Calculated properties

Cs2HfI2Br4 in I4/mmm by r²SCAN+rVV10 => energy above hull 7 meV/atom, cohesive energy 3.66 eV/atom, density 4.97 g/cm³, formation energy with spin-orbit coupling -1.756 eV/atom